Simulation summary

At the hybrid DFT (HSE06) level, interstitial Na in Na6MgS4 (space group P63mc) shows a (+1/0) level relative to the valence band maximum of 3.49 eV and a (+1/0) level's depth below the conduction band minimum of 0.07 eV.

At the r2SCAN with HSE06 band edges level, interstitial aluminum (Al_i) in orthorhombic AlLi3F6 (remark: further charges may be stable) shows a (-2/-3) level relative to the valence band maximum of 10.29 eV and a (-2/-3) level's depth below the conduction band minimum of 0.41 eV.